BaLu2O4 [#62] (for T = 300 K) was studied in r²SCAN, where its lattice thermal conductivity along the a axis equals 5.3 W m-1 K-1, its lattice thermal conductivity along the b axis equals 11 W m-1 K-1 and its lattice thermal conductivity along the c axis equals 4.7 W m-1 K-1.